When SOCl2 [P21/m] (at 4 GPa) is calculated with optB88-vdW (remark: doubtful: it relaxed to a cell whose proportions differ from the given one's by over 8%), the lowest zone-center optical phonon frequency (negative if imaginary) is 77.29 cm^-1.
When MoTa$_{7}$ [#65] is calculated with r2SCAN meta-GGA, the lowest zone-center optical phonon frequency (negative if imaginary) is 94.25 cm^-1.
We ran PET-MAD-S 1.6 (machine-learned potential) on AgW$_{2}$Ta [#225] and found that its lowest zone-center optical phonon frequency (negative if imaginary) is 88.77 cm^-1.
When Hg$_{2}$MgSe$_{2}$Te [#44] is calculated with DFT (PBEsol), the lowest zone-center optical phonon frequency (negative if imaginary) is 23.39 cm^-1.
When In$_{2}$Ag [#225] is calculated with HSE06 hybrid DFT, the lowest zone-center optical phonon frequency (negative if imaginary) is 99.30 cm^-1.
When CrB-type NiB (uniaxial [010] strain of -4.5%, laterally clamped) is calculated with HISS, the lowest zone-center optical phonon frequency (negative if imaginary) is 231.1 cm^-1.
When TiGe3 [Cmcm] is calculated with MACE-MPA-0 (machine-learned potential), the lowest zone-center optical phonon frequency (negative if imaginary) is 63.26 cm^-1.
We ran DFT (PBEsol) on AlGaZn$_{2}$Ca [#119] and found that its lowest zone-center optical phonon frequency (negative if imaginary) is 108.7 cm^-1, its phonon resistivity ρ$_{ph}$ perpendicular to c at T = 300 K is 8.943 micro-ohm cm, its phonon-induced electrical resistivity in the c direction at 300 K is 13.65 micro-ohm cm, its electron-phonon coupling constant λ is 0.373 and its 300 K electron mean free path is 11.76 nm.
When HfPd2P2 [P-3m1] is calculated with DFT (PBEsol), the lowest zone-center optical phonon frequency (negative if imaginary) is 116.3 cm^-1, the phonon resistivity ρ$_{ph}$ perpendicular to c at T = 300 K is 22.07 micro-ohm cm, the phonon-induced electrical resistivity in the c direction at 300 K is 20.42 micro-ohm cm, the electron-phonon coupling constant λ is 0.591 and the 300 K electron mean free path is 4.360 nm.
When AuK$_{2}$Br$_{2}$Cl$_{2}$ [#65] is calculated with PET-OMAD-S (machine-learned potential), the lowest zone-center optical phonon frequency (negative if imaginary) is 46.99 cm^-1.
We ran PET-OMat-S (machine-learned potential) on Sn5C2Ge3 [Cm] and found that its lowest zone-center optical phonon frequency (negative if imaginary) is 44.60 cm^-1.
When Zn$_{6}$Zr$_{2}$Sc [#191] is calculated with DFT (PBEsol), the lowest zone-center optical phonon frequency (negative if imaginary) is 104.8 cm^-1.